First-principles data

Task: estimate the HSE06 hybrid DFT result for SrCuZnGe$_{2}$ [I$\bar{4}$m2].
Answer: density of states within about 0.2 eV of the Fermi level 0.179 states/eV per atom, shear modulus (Hill average) 49.71 GPa, Young's modulus (Hill average) 119.9 GPa, elastic constant C11 136.7 GPa, elastic constant C12 24.67 GPa and elastic constant C13 39.62 GPa

Task: estimate the r2SCAN meta-GGA result for disilver trioxide [Fdd2].
Answer: lattice thermal conductivity in its best direction at 300 K by the Boltzmann equation in r2SCAN 33.46 W/(m K)

Task: estimate the HSE06 hybrid DFT result for ScRuSbO6 [P42nm].
Answer: electronic permittivity 5.19, refractive index 2.28, birefringence 0.167, reflectance below the gap 0.152 and electronic polarisability 14.3 Å³ per formula unit

Q: What does r2SCAN meta-GGA give for Hf$_{5}$ZnSb$_{3}$ [P6$_{3}$/mcm]?
A: The volume is 20 Å³ per atom.